Calculated properties

compound	symmetry	theory	result
Fr2TeS2	Cmc21	r²SCAN+rVV10	hole mass along the a-axis 3.1 m0; c-axis hole effective mass 3.2 m0; hole effective mass along the b axis 6.5 m0
Mg2MnTaO6 (magnesium manganese tantalum oxide)	P1	r²SCAN+U	hole effective mass at 10° from the normal to the ac plane 1.1 m0; effective mass of holes at an angle of 6° to [10−1] 2.8 m0; effective mass of holes at an angle of 13° to [111] 5.4 m0